Computed values

derived from AMSET without the carriers' screening of phonons (r2SCAN's bands fitted to HSE06's, with spin-orbit coupling), and from the phonons' Boltzmann equation (r2SCAN+rVV10) gives CsIn5S8 [C2/m] a peak figure of merit with electrons at 900 K for the lattice scaled from 300 K of 0.53.

derived from AMSET without the carriers' screening of phonons (r2SCAN's bands fitted to HSE06's, with spin-orbit coupling), and from the phonons' Boltzmann equation (r2SCAN) predicts that ZrSnO4 [Cmmm] has a peak figure of merit with electrons at 900 K for the lattice scaled from 300 K of 0.0218.